First-principles data

r²SCAN+rVV10 run on NiHfS2 in P63mc finished: unit cell volume = 132.5 Å³, number of formula units Z = 2
r2SCAN run on trigonal Ca₂BaO₃ in P3 finished: unit cell volume (72 atoms) = 1200 Å³
PBE run on trigonal W₂Be₅N₆ in P3m1 finished: unit cell volume = 106.2 Å³, number of atoms in the cell = 13, volume per atom = 8.170 Å³
PET-OMAD-S+D3(BJ) (machine-learned potential) run on Ga3AlAs4 in R3m finished: unit cell volume (hexagonal axes) = 529.6 Å³, number of formula units Z = 3
PBE run on cubic silicon monotelluride (SiTe) in Fm3̄m finished: unit cell volume (Z = 4) = 195.6 Å³
PBE run on trigonal Al₂CaGe₂ in P3̄m1 finished: unit cell volume = 109.6 Å³, number of atoms in the cell = 5
PBEsol run on Zn2SSe in P-4m2 finished: unit cell volume (4 atoms) = 83.13 Å³
r2SCAN run on Lu6PdCl10 in P-1 finished: unit cell volume (Z = 1) = 462.2 Å³, volume per atom = 27.19 Å³